revPBE+D3 gives chalcopyrite CuGaTe2 [I-42d] a bulk modulus of 57 GPa. Experiment gives it a bulk modulus of 44 GPa (chalcopyrite).